Calculations on ZrTi2Sb [No. 131] with DFT (r2SCAN) yield a ΔHf of -0.4 eV/atom.